Calculated properties

With HSE06, we obtain for Tl2WO4 (P-3m1) a volume of the conventional unit cell of 296.1 Å³ and a number of atoms in the cell of 14.